| formula | symmetry | method | remark | M_tot [μB per formula unit] |
|---|---|---|---|---|
| NbBe3 | R-3m, #166 | DFT-r2SCAN | - | 0.00 |
| Y2GaGe2 | Immm, #71 | DFT-r2SCAN | - | 0.00 |
| RaCd2As2 | Pnma, #62 | r²SCAN+rVV10 | - | 0.00 |
| VAu5Ag2 | I4/mmm | DFT (LDA) | another spin order may be lower | 2.36 |
| zinc titanium nitride | Pna21, #33 | r²SCAN+rVV10 | - | 0.00 |
| La4CuSe3 | P2/c, #13 | r²SCAN+rVV10 | - | 0.35 |
| CrGaS3 | Cmc21, #36 | rev-vdW-DF2 | another spin order may be lower | 3.0 |
| BaPtIn | P4/nmm, #129 | DFT-r2SCAN | - | 0.00 |
| YSc | Pnma, #62 | DFT-r2SCAN | - | 1.4 |
| Er2CuSb4 | P-4m2 | DFT-r2SCAN | 4f moments left out | 0.00 |
| Y2Pt3Ga5 | Cmc21, #36 | DFT-r2SCAN | - | 0.00 |
| MgHf5N6 | C2/m, #12 | DFT-r2SCAN | - | 0.00 |